Calculated properties

With HSE06+D3(BJ), we obtain for TiNBr (space group R-3m) (-3% uniaxial strain along [11-20]) (remark: without LO-TO splitting) a maximum zone-center phonon frequency (no LO-TO splitting) of 670 cm^-1.

Calculations on orthorhombic Ag₃Al₅ (space group Amm2, No. 38) with EAM (force field) (remark: doubtful: it relaxed to a cell whose proportions differ from the given one's by over 8%; without LO-TO splitting) yield a maximum zone-center phonon frequency (no LO-TO splitting) of 271 cm^-1.

With HSE06 hybrid DFT, we obtain for rhombohedral MoGeO₂ (space group R3̄m, No. 166) (-3% uniaxial strain along [11-20]) (remark: without LO-TO splitting) a maximum zone-center phonon frequency (no LO-TO splitting) of 596 cm^-1.

With r²SCAN+rVV10, we obtain for monoclinic InAl₂As₃ (space group Cc, No. 9) (remark: without LO-TO splitting) a maximum zone-center phonon frequency (no LO-TO splitting) of 363 cm^-1.

Calculations on monoclinic Cd₃In₂GaP₃Se₃ (space group Cm, No. 8) with DFT (PBEsol) (remark: without LO-TO splitting) yield a maximum zone-center phonon frequency (no LO-TO splitting) of 344 cm^-1.

Calculations on orthorhombic ordered In₀.₅Ga₀.₅BP₂ (space group Amm2, No. 38) with HISS (remark: without LO-TO splitting) yield a maximum zone-center phonon frequency (no LO-TO splitting) of 710 cm^-1.

Calculations on trigonal ordered LiBa₀.₅Sr₀.₅Sb (space group P3̄m1, No. 164) with PET-OMAD-S+D3(BJ) (machine-learned potential) (remark: without LO-TO splitting) yield a maximum zone-center phonon frequency (no LO-TO splitting) of 367 cm^-1.

Calculations on SrAu2F12 (space group P-4m2) with r²SCAN+rVV10 (remark: has imaginary modes; without LO-TO splitting) yield a maximum zone-center phonon frequency (no LO-TO splitting) of 655 cm^-1.

Calculations on KLiMg2Bi2 (space group P4mm) with PET-OMat-S (machine-learned potential) (remark: without LO-TO splitting) yield a maximum zone-center phonon frequency (no LO-TO splitting) of 250 cm^-1.

With PBEsol+D3(BJ), we obtain for In4GeSb2S (space group I-42m) (remark: without LO-TO splitting) a maximum zone-center phonon frequency (no LO-TO splitting) of 229 cm^-1.

Calculations on rhombohedral SnIrF₆ (space group R3̄, No. 148) with r2SCAN meta-GGA (remark: without LO-TO splitting) yield a maximum zone-center phonon frequency (no LO-TO splitting) of 493 cm^-1.

Calculations on rhombohedral ZnCo₃O₇ (space group R3̄, No. 148) with r²SCAN+U (remark: without LO-TO splitting) yield a maximum zone-center phonon frequency (no LO-TO splitting) of 704 cm^-1.